{"compound": "magnesium orthosilicate", "space_group": "Cmc2_1, no. 36", "system": "holes", "method": "r²SCAN + spin-orbit coupling", "Seebeck coefficient at 900 K (doping 1e+18 per cm³) [μV/K]": 844, "Seebeck coefficient at 900 K (doping 1e+19 per cm³) [μV/K]": 646, "Seebeck coefficient at 900 K (doping 1e+20 per cm³) [μV/K]": 448, "Seebeck coefficient at 900 K (doping 1e+21 per cm³) [μV/K]": 252}
{"compound": "Ag2ZnGeTe4", "space_group": "I-4", "system": "holes", "method": "HSE06 + spin-orbit coupling", "Seebeck coefficient at 900 K (doping 1e+18 per cm³) [μV/K]": 376, "Seebeck coefficient at 900 K (doping 1e+19 per cm³) [μV/K]": 386, "Seebeck coefficient at 900 K (doping 1e+20 per cm³) [μV/K]": 210, "Seebeck coefficient at 900 K (doping 1e+21 per cm³) [μV/K]": 82}
{"compound": "LiAs", "space_group": "P21/c", "system": "holes", "method": "r²SCAN + spin-orbit coupling", "remark": "The undoped crystal's own electrons and holes change the coefficient by 10 μV/K or more up to 10¹⁹ per cm³ at 900 K, and the second set's often at heavier doping and lower temperature too. Those values hang on the gap, and on giving electrons and holes the same relaxation time. r2SCAN usually makes a gap too narrow. HSE06 gives these bands a gap of 0.98 eV", "Seebeck coefficient at 900 K (doping 1e+18 per cm³) [μV/K]": 232, "Seebeck coefficient at 900 K (doping 1e+19 per cm³) [μV/K]": 421, "Seebeck coefficient at 900 K (doping 1e+20 per cm³) [μV/K]": 251, "Seebeck coefficient at 900 K (doping 1e+21 per cm³) [μV/K]": 93}
{"compound": "monoclinic aluminum niobate", "space_group": "C2/m, no. 12", "system": "holes", "method": "HSE06 + spin-orbit coupling", "remark": "The holes are so heavy that they may hop rather than move in bands, which the calculation assumes", "Seebeck coefficient at 900 K (doping 1e+18 per cm³) [μV/K]": 879, "Seebeck coefficient at 900 K (doping 1e+19 per cm³) [μV/K]": 681, "Seebeck coefficient at 900 K (doping 1e+20 per cm³) [μV/K]": 482, "Seebeck coefficient at 900 K (doping 1e+21 per cm³) [μV/K]": 284}
{"compound": "La2SiO5", "space_group": "C2/c", "system": "holes", "method": "r²SCAN + spin-orbit coupling", "Seebeck coefficient at 900 K (doping 1e+18 per cm³) [μV/K]": 752, "Seebeck coefficient at 900 K (doping 1e+19 per cm³) [μV/K]": 553, "Seebeck coefficient at 900 K (doping 1e+20 per cm³) [μV/K]": 355, "Seebeck coefficient at 900 K (doping 1e+21 per cm³) [μV/K]": 157}
{"compound": "PbCuDy", "space_group": "P6_3mc, no. 186", "system": "conduction-band electrons", "method": "r²SCAN + spin-orbit coupling", "remark": "The undoped crystal's own electrons and holes change the coefficient by 10 μV/K or more up to 10²¹ per cm³ at 300 K, up to 10²¹ at 600 K and up to 10²¹ at 900 K, and the second set's often at heavier doping and lower temperature too. Those values hang on the overlap, and on giving electrons and holes the same relaxation time. r2SCAN can close a real gap. In the DFT code and without spin-orbit coupling, HSE06 gives these bands no gap", "Seebeck coefficient at 900 K (doping 1e+18 per cm³) [μV/K]": -34, "Seebeck coefficient at 900 K (doping 1e+19 per cm³) [μV/K]": -34, "Seebeck coefficient at 900 K (doping 1e+20 per cm³) [μV/K]": -36, "Seebeck coefficient at 900 K (doping 1e+21 per cm³) [μV/K]": -41}
{"compound": "In2AgSbTe2", "space_group": "Cmc2_1, no. 36", "system": "conduction-band electrons", "method": "HSE06 + spin-orbit coupling", "Seebeck coefficient at 900 K (doping 1e+18 per cm³) [μV/K]": -183, "Seebeck coefficient at 900 K (doping 1e+19 per cm³) [μV/K]": -170, "Seebeck coefficient at 900 K (doping 1e+20 per cm³) [μV/K]": -138}
{"compound": "BiSb3S6", "space_group": "P2_1/m, no. 11", "system": "holes", "method": "HSE06 + spin-orbit coupling", "Seebeck coefficient at 900 K (doping 1e+18 per cm³) [μV/K]": 666, "Seebeck coefficient at 900 K (doping 1e+19 per cm³) [μV/K]": 489, "Seebeck coefficient at 900 K (doping 1e+20 per cm³) [μV/K]": 290, "Seebeck coefficient at 900 K (doping 1e+21 per cm³) [μV/K]": 100}
{"compound": "Ba2NbN3", "space_group": "C2/c", "system": "holes", "method": "r²SCAN + spin-orbit coupling", "Seebeck coefficient at 900 K (doping 1e+18 per cm³) [μV/K]": 822, "Seebeck coefficient at 900 K (doping 1e+19 per cm³) [μV/K]": 624, "Seebeck coefficient at 900 K (doping 1e+20 per cm³) [μV/K]": 426, "Seebeck coefficient at 900 K (doping 1e+21 per cm³) [μV/K]": 233}
{"compound": "BiCa3As", "space_group": "Pmmn, no. 59", "system": "holes", "method": "HSE06 + spin-orbit coupling", "Seebeck coefficient at 900 K (doping 1e+18 per cm³) [μV/K]": 304, "Seebeck coefficient at 900 K (doping 1e+19 per cm³) [μV/K]": 430, "Seebeck coefficient at 900 K (doping 1e+20 per cm³) [μV/K]": 244, "Seebeck coefficient at 900 K (doping 1e+21 per cm³) [μV/K]": 99}
{"compound": "Pt4TiHf2Sb4", "space_group": "I-42m, no. 121", "system": "holes", "method": "r²SCAN + spin-orbit coupling", "remark": "The undoped crystal's own electrons and holes change the coefficient by 10 μV/K or more up to 10¹⁸ per cm³ at 900 K, and the second set's often at heavier doping and lower temperature too. Those values hang on the gap, and on giving electrons and holes the same relaxation time. HSE06 gives these bands a gap of 1.19 eV", "Seebeck coefficient at 900 K (doping 1e+18 per cm³) [μV/K]": 484, "Seebeck coefficient at 900 K (doping 1e+19 per cm³) [μV/K]": 510, "Seebeck coefficient at 900 K (doping 1e+20 per cm³) [μV/K]": 318, "Seebeck coefficient at 900 K (doping 1e+21 per cm³) [μV/K]": 139}
{"compound": "Cu2BaP2S6", "space_group": "P-1, no. 2", "system": "holes", "method": "r²SCAN + spin-orbit coupling", "Seebeck coefficient at 900 K (doping 1e+18 per cm³) [μV/K]": 777, "Seebeck coefficient at 900 K (doping 1e+19 per cm³) [μV/K]": 579, "Seebeck coefficient at 900 K (doping 1e+20 per cm³) [μV/K]": 381, "Seebeck coefficient at 900 K (doping 1e+21 per cm³) [μV/K]": 184}
{"compound": "MgCdZn2O4", "space_group": "I-42m", "system": "holes", "method": "HSE06 + spin-orbit coupling", "Seebeck coefficient at 900 K (doping 1e+18 per cm³) [μV/K]": 827, "Seebeck coefficient at 900 K (doping 1e+19 per cm³) [μV/K]": 628, "Seebeck coefficient at 900 K (doping 1e+20 per cm³) [μV/K]": 431, "Seebeck coefficient at 900 K (doping 1e+21 per cm³) [μV/K]": 242}
{"compound": "Rb2PtC2", "space_group": "P-3m1", "system": "electrons", "method": "HSE06 + spin-orbit coupling", "Seebeck coefficient at 900 K (doping 1e+18 per cm³) [μV/K]": -641, "Seebeck coefficient at 900 K (doping 1e+19 per cm³) [μV/K]": -444, "Seebeck coefficient at 900 K (doping 1e+20 per cm³) [μV/K]": -252, "Seebeck coefficient at 900 K (doping 1e+21 per cm³) [μV/K]": -88}
{"compound": "MgNa2B4N4H20", "space_group": "I4_1/a, no. 88", "system": "holes", "method": "r²SCAN + spin-orbit coupling", "remark": "The holes are so heavy that they may hop rather than move in bands, which the calculation assumes", "Seebeck coefficient at 900 K (doping 1e+18 per cm³) [μV/K]": 837, "Seebeck coefficient at 900 K (doping 1e+19 per cm³) [μV/K]": 639, "Seebeck coefficient at 900 K (doping 1e+20 per cm³) [μV/K]": 440, "Seebeck coefficient at 900 K (doping 1e+21 per cm³) [μV/K]": 240}
{"compound": "calcium metagermanate wollastonite", "system": "conduction-band electrons", "method": "r²SCAN + spin-orbit coupling", "Seebeck coefficient at 900 K (doping 1e+18 per cm³) [μV/K]": -538, "Seebeck coefficient at 900 K (doping 1e+19 per cm³) [μV/K]": -342, "Seebeck coefficient at 900 K (doping 1e+20 per cm³) [μV/K]": -160}
{"compound": "Sn5O10P2", "space_group": "P-1, no. 2", "system": "conduction-band electrons", "method": "r²SCAN + spin-orbit coupling", "Seebeck coefficient at 900 K (doping 1e+18 per cm³) [μV/K]": -638, "Seebeck coefficient at 900 K (doping 1e+19 per cm³) [μV/K]": -440, "Seebeck coefficient at 900 K (doping 1e+20 per cm³) [μV/K]": -247, "Seebeck coefficient at 900 K (doping 1e+21 per cm³) [μV/K]": -88}
{"compound": "Sn2CdBeAs4", "space_group": "I-4, no. 82", "system": "holes", "method": "HSE06 + spin-orbit coupling", "Seebeck coefficient at 900 K (doping 1e+18 per cm³) [μV/K]": 538, "Seebeck coefficient at 900 K (doping 1e+19 per cm³) [μV/K]": 411, "Seebeck coefficient at 900 K (doping 1e+20 per cm³) [μV/K]": 233, "Seebeck coefficient at 900 K (doping 1e+21 per cm³) [μV/K]": 104}
{"compound": "yttrium scandate", "space_group": "Imma, no. 74", "system": "holes", "method": "HSE06 + spin-orbit coupling", "Seebeck coefficient at 900 K (doping 1e+18 per cm³) [μV/K]": 700, "Seebeck coefficient at 900 K (doping 1e+19 per cm³) [μV/K]": 503, "Seebeck coefficient at 900 K (doping 1e+20 per cm³) [μV/K]": 309, "Seebeck coefficient at 900 K (doping 1e+21 per cm³) [μV/K]": 146}
{"compound": "Ga2InAs3", "space_group": "Cc, no. 9", "system": "conduction-band electrons", "method": "HSE06 + spin-orbit coupling", "Seebeck coefficient at 900 K (doping 1e+18 per cm³) [μV/K]": -280, "Seebeck coefficient at 900 K (doping 1e+19 per cm³) [μV/K]": -126}
{"compound": "MgAg2GeTe4", "space_group": "I-42m, no. 121", "system": "conduction-band electrons", "method": "HSE06 + spin-orbit coupling", "Seebeck coefficient at 900 K (doping 1e+18 per cm³) [μV/K]": -312, "Seebeck coefficient at 900 K (doping 1e+19 per cm³) [μV/K]": -354, "Seebeck coefficient at 900 K (doping 1e+20 per cm³) [μV/K]": -198, "Seebeck coefficient at 900 K (doping 1e+21 per cm³) [μV/K]": -81}
{"compound": "CaO2", "space_group": "C2/c", "system": "holes", "method": "HSE06 + spin-orbit coupling", "Seebeck coefficient at 900 K (doping 1e+18 per cm³) [μV/K]": 729, "Seebeck coefficient at 900 K (doping 1e+19 per cm³) [μV/K]": 531, "Seebeck coefficient at 900 K (doping 1e+20 per cm³) [μV/K]": 336, "Seebeck coefficient at 900 K (doping 1e+21 per cm³) [μV/K]": 171}
{"compound": "SnAs4Se7", "space_group": "P-3m1", "system": "electrons", "method": "HSE06 + spin-orbit coupling", "Seebeck coefficient at 900 K (doping 1e+18 per cm³) [μV/K]": -135, "Seebeck coefficient at 900 K (doping 1e+19 per cm³) [μV/K]": -209, "Seebeck coefficient at 900 K (doping 1e+20 per cm³) [μV/K]": -150}
{"compound": "CuNdOTe", "space_group": "P4/nmm, no. 129", "system": "holes", "method": "HSE06", "Seebeck coefficient at 900 K (doping 1e+18 per cm³) [μV/K]": 707, "Seebeck coefficient at 900 K (doping 1e+19 per cm³) [μV/K]": 509, "Seebeck coefficient at 900 K (doping 1e+20 per cm³) [μV/K]": 311, "Seebeck coefficient at 900 K (doping 1e+21 per cm³) [μV/K]": 124}
{"compound": "lanthanum orthotellurate", "space_group": "P2_12_12_1, no. 19", "system": "holes", "method": "HSE06 + spin-orbit coupling", "remark": "The holes are so heavy that they may hop rather than move in bands, which the calculation assumes", "Seebeck coefficient at 900 K (doping 1e+18 per cm³) [μV/K]": 831, "Seebeck coefficient at 900 K (doping 1e+19 per cm³) [μV/K]": 632, "Seebeck coefficient at 900 K (doping 1e+20 per cm³) [μV/K]": 434, "Seebeck coefficient at 900 K (doping 1e+21 per cm³) [μV/K]": 235}
{"compound": "ZnCaGe", "space_group": "P6_3/mmc, no. 194", "system": "holes", "method": "r²SCAN + spin-orbit coupling", "remark": "The undoped crystal's own electrons and holes change the coefficient by 10 μV/K or more up to 10²⁰ per cm³ at 300 K, up to 10²⁰ at 600 K and up to 10²⁰ at 900 K, and the second set's often at heavier doping and lower temperature too. Those values, of which some even have their sign reversed, hang on the overlap, and on giving electrons and holes the same relaxation time. r2SCAN can close a real gap. HSE06 gives these bands no gap", "Seebeck coefficient at 900 K (doping 1e+18 per cm³) [μV/K]": -26, "Seebeck coefficient at 900 K (doping 1e+19 per cm³) [μV/K]": -24, "Seebeck coefficient at 900 K (doping 1e+21 per cm³) [μV/K]": 40}
{"compound": "Y3AuO6", "space_group": "P-1", "system": "electrons", "method": "r²SCAN + spin-orbit coupling", "Seebeck coefficient at 900 K (doping 1e+18 per cm³) [μV/K]": -749, "Seebeck coefficient at 900 K (doping 1e+19 per cm³) [μV/K]": -551, "Seebeck coefficient at 900 K (doping 1e+20 per cm³) [μV/K]": -353, "Seebeck coefficient at 900 K (doping 1e+21 per cm³) [μV/K]": -157}
{"compound": "Al2AsP", "space_group": "I-42d", "system": "holes", "method": "r²SCAN + spin-orbit coupling", "Seebeck coefficient at 900 K (doping 1e+18 per cm³) [μV/K]": 720, "Seebeck coefficient at 900 K (doping 1e+19 per cm³) [μV/K]": 522, "Seebeck coefficient at 900 K (doping 1e+20 per cm³) [μV/K]": 328, "Seebeck coefficient at 900 K (doping 1e+21 per cm³) [μV/K]": 152}
{"compound": "ordered LiTa0.5Nb0.5O3", "space_group": "R3, no. 146", "system": "conduction-band electrons", "method": "HSE06 + spin-orbit coupling", "Seebeck coefficient at 900 K (doping 1e+18 per cm³) [μV/K]": -838, "Seebeck coefficient at 900 K (doping 1e+19 per cm³) [μV/K]": -639, "Seebeck coefficient at 900 K (doping 1e+20 per cm³) [μV/K]": -441, "Seebeck coefficient at 900 K (doping 1e+21 per cm³) [μV/K]": -244}
{"compound": "AlSrSiN3", "space_group": "P2_1, no. 4", "system": "conduction-band electrons", "method": "HSE06 + spin-orbit coupling", "Seebeck coefficient at 900 K (doping 1e+18 per cm³) [μV/K]": -749, "Seebeck coefficient at 900 K (doping 1e+19 per cm³) [μV/K]": -551, "Seebeck coefficient at 900 K (doping 1e+20 per cm³) [μV/K]": -355, "Seebeck coefficient at 900 K (doping 1e+21 per cm³) [μV/K]": -176}
{"compound": "CrCu2S4", "space_group": "I-42m, no. 121", "system": "conduction-band electrons", "method": "HSE06 + spin-orbit coupling", "Seebeck coefficient at 900 K (doping 1e+18 per cm³) [μV/K]": -326, "Seebeck coefficient at 900 K (doping 1e+19 per cm³) [μV/K]": -605, "Seebeck coefficient at 900 K (doping 1e+20 per cm³) [μV/K]": -416, "Seebeck coefficient at 900 K (doping 1e+21 per cm³) [μV/K]": -228}
{"compound": "BeCd3S4", "space_group": "I-42m, no. 121", "system": "conduction-band electrons", "method": "r²SCAN + spin-orbit coupling", "Seebeck coefficient at 900 K (doping 1e+18 per cm³) [μV/K]": -440, "Seebeck coefficient at 900 K (doping 1e+19 per cm³) [μV/K]": -248, "Seebeck coefficient at 900 K (doping 1e+20 per cm³) [μV/K]": -94}